Calculated properties

DFT (PBEsol) run on monoclinic PbSnTe2 (No. 12) finished: volume of the conventional unit cell = 256.4 Å³, number of formula units Z = 2
optB88-vdW run on rhombohedral Sc2InSe (No. 160) finished: volume of the conventional unit cell (hexagonal axes, Z = 3) = 274.7 Å³
DFT (PBEsol) run on triclinic Y6Ga2Se9S3 (No. 1) finished: unit cell volume (20 atoms) = 487.0 Å³
r2SCAN meta-GGA run on orthorhombic Ho2InSe (No. 63) finished: volume of the unit cell = 405.4 Å³, number of atoms in the cell = 16, volume per atom = 25.34 Å³
r2SCAN meta-GGA run on hexagonal ScPdSn (No. 189) finished: volume of the unit cell = 175.5 Å³, number of atoms in the cell = 9
r²SCAN+U+rVV10 run on monoclinic C6H10CoO6 (No. 15) finished: cell volume (Z = 4) = 793.0 Å³, volume per atom = 8.620 Å³
WC run on rock-salt niobium carbide (No. 225) finished: cell volume V = 88.11 Å³, number of formula units Z = 4, volume per atom = 11.01 Å³
SevenNet-l3i5 (machine-learned potential) run on Ca2Pb4Se3S3 (P2/m) finished: cell volume V = 330.3 Å³, number of formula units Z = 1
MS2 run on CsCl-type AlRu finished: volume of the unit cell = 26.51 Å³, number of formula units Z = 1, volume per atom = 13.26 Å³
r2SCAN meta-GGA run on tetragonal CuFe5N4 (No. 115) finished: conventional cell volume (Z = 1) = 111.0 Å³
PET-OMAD-S (machine-learned potential) run on tetragonal SrScB4C4 (No. 83) finished: conventional cell volume = 101.1 Å³, number of atoms in the cell = 10
r2SCAN meta-GGA run on monoclinic Nb8Si (No. 12) finished: cell volume (Z = 4) = 635.8 Å³
HSE06 hybrid DFT run on tetragonal LiRaSeF (No. 129) finished: cell volume (8 atoms) = 183.2 Å³
r2SCAN meta-GGA run on rhombohedral Li4ScCoSn2 (No. 160) finished: cell volume (hexagonal axes) = 407.8 Å³, number of formula units Z = 3
DFT (PBEsol) run on orthorhombic Sc4In2AlGaN8 (No. 42) finished: cell volume = 706.6 Å³, number of formula units Z = 4
r²SCAN+rVV10 run on tetragonal TaNi6Ga (No. 123) finished: volume of the conventional unit cell (Z = 1) = 91.15 Å³
r2SCAN meta-GGA run on TaRhCu2 (Pmmn) finished: unit cell volume = 109.5 Å³, number of formula units Z = 2
DFT (PBE) run on rhombohedral SiOTe (No. 148) finished: unit-cell volume (hexagonal axes, Z = 18) = 1618 Å³
optB88-vdW run on tetragonal Mg5Se2Te3 (No. 119) finished: volume of the unit cell = 615.3 Å³, number of formula units Z = 2, volume per atom = 30.77 Å³
SCAN run on Ag (Fm-3m) finished: volume of the unit cell = 68.49 Å³, number of atoms in the cell = 4
rVV10 run on tetragonal CeRhIn5 (No. 123) finished: unit cell volume (Z = 1) = 172.3 Å³, volume per atom = 24.61 Å³
PET-OMat-S (machine-learned potential) run on YCu2Ni2In (P-4m2) finished: volume of the conventional unit cell = 181.6 Å³, number of atoms in the cell = 12
DFT (PBEsol) run on rhombohedral Li2NbPO6 (No. 146) finished: volume of the conventional unit cell (hexagonal axes, 30 atoms) = 284.4 Å³
rev-vdW-DF2 run on orthorhombic Nb2WMoSe8 (No. 25) finished: unit cell volume (12 atoms) = 254.9 Å³, volume per atom = 21.24 Å³
r²SCAN+rVV10 run on NH4NiMoSe4 (P1) finished: conventional cell volume = 185.9 Å³, number of atoms in the cell = 11, volume per atom = 16.90 Å³
HSE06 hybrid DFT run on orthorhombic Ga3NAs2 (No. 44) finished: cell volume V (12 atoms) = 220.4 Å³, volume per atom = 18.37 Å³
GFN1-xTB (tight binding) run on trigonal Ga5InAs6 (No. 156) finished: cell volume V (12 atoms) = 291.0 Å³, volume per atom = 24.25 Å³
HSE06+D3 run on monoclinic Cd4(NO3)F7 (No. 8) finished: volume of the conventional unit cell (Z = 4) = 759.0 Å³
PBE0 run on rhombohedral silver orthoperiodate (No. 167) finished: conventional cell volume (hexagonal axes, 72 atoms) = 998.6 Å³
rev-vdW-DF2 run on trigonal silver bismuth sulfide (No. 156) finished: conventional cell volume (Z = 1) = 111.3 Å³
r²SCAN+rVV10 run on tetragonal Na3VSe4 (No. 121) finished: unit cell volume (16 atoms) = 480.5 Å³, volume per atom = 30.03 Å³
B3LYP run on rock-salt strontium sulfide finished: volume of the conventional unit cell (Z = 4) = 227.7 Å³, volume per atom = 28.46 Å³